Q: What does r²SCAN+rVV10 shifted to the HSE06 gap give for tetragonal Cs₂SrMgAs₂ (space group P4̄m2)?
A: The calculated absorption onset relative to the band gap is 0.45 eV, the energy at which direct absorption first reaches 10 per micrometre is 2.68 eV, the α at 589 nm (direct transitions only) is 0.78 per μm and the photovoltaic efficiency limit of a 0.5 μm film from direct optical transitions is 16.8 %.

Q: What does r²SCAN+rVV10 shifted to the HSE06 gap give for tetragonal RaSeS₂ (space group P4̄2₁m)?
A: The calculated absorption onset relative to the band gap is 0.30 eV, the energy at which direct absorption first reaches 10 per micrometre is 3.56 eV, the α at 589 nm (direct transitions only) is 0.00 per μm and the photovoltaic efficiency limit of a 0.5 μm film from direct optical transitions is 9.7 %.